DFT results

According to r²SCAN, harmonic, at constant volume, Be2GeSiN4 (I-4) has a r2SCAN harmonic phonon heat capacity at 298 K of 108.0 J/(mol K). According to DFT (r2SCAN), ZnBeS2 (R3m, no. 160) has a vibrational entropy at 50 K of 6.0 J/(mol K), a vibrational entropy at 100 K of 22.4 J/(mol K), a vibrational entropy at 200 K of 58.4 J/(mol K), a vibrational entropy at 298 K of 88.8 J/(mol K), a vibrational entropy at 600 K of 151.6 J/(mol K) and a vibrational entropy at 1000 K of 200.8 J/(mol K). Experiment gives FeF3 (R-3c) a heat capacity of 90.8 J/(mol K). At the r²SCAN+U level, pyr-iron trifluoride (FeF3) shows a molar heat capacity at constant volume at 50 K of 14.4 J/(mol K), a molar heat capacity at constant volume at 100 K of 38.0 J/(mol K), a molar heat capacity at constant volume at 200 K of 68.8 J/(mol K), a molar heat capacity at constant volume at 298 K of 82.4 J/(mol K), a molar heat capacity at constant volume at 600 K of 94.8 J/(mol K) and a molar heat capacity at constant volume at 1000 K of 98.0 J/(mol K). According to DFT (r2SCAN), CaLaNiGa (Amm2, no. 38) has an energy above hull (E_hull) of 97 meV per atom, an atomization energy per atom of 3.74 eV per atom, a N(EF) of 0.76 per eV per atom, a band-structure Sommerfeld coefficient γ_band of 7.20 mJ/(mol K²) and a density of 5.17 g/cc. At the DFT (r2SCAN) level, Ca2Rh3Bi4 (Fmmm) shows an energy above hull (E_hull) of 85 meV per atom, an atomization energy per atom of 3.74 eV per atom, a N(EF) of 0.39 per eV per atom, a band-structure Sommerfeld coefficient γ_band of 8.19 mJ/(mol K²), a density of 9.22 g/cc and a SOC-corrected formation energy of -0.417 eV per atom. At the DFT (r2SCAN) level, α-lithium hexahydroaluminate (Li3AlH6) shows a vibrational entropy at 50 K of 2 J/(mol K), a vibrational entropy at 100 K of 15 J/(mol K), a vibrational entropy at 200 K of 55 J/(mol K), a vibrational entropy at 298 K of 96 J/(mol K), a vibrational entropy at 600 K of 203 J/(mol K) and a vibrational entropy at 1000 K of 308 J/(mol K). At the PBEsol+DMFT level, V3TaN (Pm-3m) shows a Sommerfeld coefficient of 16.335 mJ/(mol K²). At the PBEsol+DMFT level, NbSiC2 (P6_3mc, no. 186) shows a Sommerfeld coefficient of 4.428 mJ/(mol K²). At the DFT (r2SCAN) level, NbPt3Zn2 (P4/mmm) shows an energy above hull (E_hull) of 11 meV per atom, an atomization energy per atom of 5.07 eV per atom, a N(EF) of 0.35 per eV per atom, a band-structure Sommerfeld coefficient γ_band of 4.92 mJ/(mol K²), a density of 15.1 g/cc and a SOC-corrected formation energy of -0.646 eV per atom. According to PET-MAD, harmonic, at constant volume, on a structure that the potential relaxed and DFT didn't, PtSi3 (P-3m1, no. 164) has a MLIP harmonic CV(298 K) of 86.0 J/(mol K). According to DFT (r2SCAN), HfIrIn (P-62m, no. 189) has an energy above hull (E_hull) of 38 meV per atom, an atomization energy per atom of 5.99 eV per atom, a N(EF) of 0.31 per eV per atom, a band-structure Sommerfeld coefficient γ_band of 2.19 mJ/(mol K²), a density of 14.52 g/cc and a SOC-corrected formation energy of -0.698 eV per atom. According to r²SCAN+rVV10, Au2Te3Se (P-1, no. 2) has an energy above hull (E_hull) of 53 meV per atom, an atomization energy per atom of 3.01 eV per atom, a N(EF) of 0.44 per eV per atom, a band-structure Sommerfeld coefficient γ_band of 6.24 mJ/(mol K²), a density of 9.34 g/cc and a SOC-corrected formation energy of -0.038 eV per atom. At the PBEsol+DMFT level, Fe5BGe2 (I4/mcm) (on the lattice of Fe5BSi2) shows a Sommerfeld coefficient of 66.520 mJ/(mol K²). According to PET-OMAD-S (machine-learned potential), Hf2Ti2CN3 (Pmmm) has a wavenumber of the lowest-lying optical phonon at the Brillouin zone centre (negative if imaginary) of 127.7 1/cm, a direction-averaged CLTE at room temperature of 6.501 ×10⁻⁶ K⁻¹, a Grüneisen parameter at room temperature of 1.759, a molar heat capacity at constant pressure and 300 K of 150.96 J/(mol K) and an entropy at 298.15 K of 141.60 J/(mol K). At the DFT (r2SCAN) level, Co51Fe29P20 metallic glass (remark: a learned potential made the glass) shows a vibrational entropy (300 K) of 3.39 k_B per atom and a zero-point vibrational energy of 40.1 meV per atom. At the PBEsol+DMFT level, NbIrCo2 (Ama2, no. 40) shows a Sommerfeld coefficient of 10.652 mJ/(mol K²).